Simulation summary

compound & symmetry & theory & remark & result \\
\hline
orthorhombic InCo2Sc2 & Cmmm & DFT-r2SCAN & - & total spin moment per formula unit 1.82 μB \\
orthorhombic Bi2U & Pnma & PBEsol+SOC & another spin order may be lower & net moment 1.82 μB/formula unit \\
rhombohedral Mn3Mg4S6Se & R3m & DFT-HSE06 & another spin order may be lower & net magnetic moment 15.00 μB/formula unit \\
orthorhombic TcMnO3 & Pnma & DFT-HSE06 & - & magnetic moment per formula unit 0.00 μB \\
Hg3CdSe4 & Pmn21 & r2SCAN+rVV10 & - & magnetic moment per formula unit 0.00 μB \\
orthorhombic LuFeO3 & Pnma & r2SCAN+rVV10 & in its own antiferromagnetic order & total magnetic moment per formula unit 0.00 μB \\
tetragonal ZnNiLi2Sb2 & I-42d & DFT-r2SCAN & - & total spin moment 0.00 μB/formula unit \\
monoclinic AgRuGd2O6 & P21/c & PBE+U & - & magnetic moment 0.00 μB/formula unit \\
hexagonal La2CsTe3 & P63/mmc & r2SCAN+rVV10 & - & net moment per formula unit 0.00 μB \\
rhombohedral Al3PtPd3Si & R3 & DFT-r2SCAN & - & magnetic moment 0.00 μB/formula unit \\
tetragonal YbCaGe2N4 & I-4 & DFT-r2SCAN & - & total spin moment 0.00 μB per formula unit \\
tetragonal Mn2GdGe2 & I4/mmm & DFT-r2SCAN & the magnetic order is undecided & net magnetic moment 0.00 μB/formula unit \\
TaCo3 & Pmma & DFT-r2SCAN & the magnetic order is undecided & magnetic moment per formula unit 4.6 μB \\
monoclinic PdCo3Nb2 & C2 & PBEsol+SOC & another spin order may be lower & net moment 2.04 μB/formula unit \\
orthorhombic Hg4CsP3 & Amm2 & DFT-r2SCAN & - & net moment 0.00 μB/formula unit \\
AlGdO3 perovskite & Pnma & DFT-r2SCAN & - & total spin moment per formula unit 0.00 μB \\